Calculated properties

crystal  symmetry  system  functional  average electron effective mass [m₀]
YWN3  Pm  -  LDA  0.35
InAlGaAs₂Sb  P1, triclinic  -  HSEsol  0.08
Rb₂Na₂ThTe₄  C2/m, monoclinic  -  r2SCAN+rVV10  0.79
SiP2O6F2  P-3  +0.75% biaxial strain in the (0001) plane  LDA  0.91
LiBaAgS₂  Cmme, orthorhombic  -  r2SCAN  0.42
NaCuMnSe₂  Cm, monoclinic  +1.6% biaxial strain in the (001) plane  PBEsol  0.17
La₂NiMnO₆ (lanthanum nickel manganite)  Fm-3m, cubic  -  r2SCAN+U  0.79
Pb2WO5  C2/m  -  r2SCAN  0.93